Calculations on ordered Sn₀.₅Ge₀.₂Si₀.₃ (R3m) with AM05 yield a unit-cell volume (hexagonal axes, 30 atoms) of 836.7 Å³.
Calculations on Ga7AlN2As6 (R3m) with GFN1-xTB (tight binding) yield a unit-cell volume (hexagonal axes) of 1001 Å³, a number of formula units Z of 3 and a volume per atom of 20.86 Å³.
With HSE, we obtain for ScLaCuGa (F-43m) a unit-cell volume of 358.7 Å³ and a number of formula units Z of 4.
With GGA-PBEsol, we obtain for CaAuMgSi₂ (I4̄m2) a unit-cell volume of 189.3 Å³ and a number of formula units Z of 2.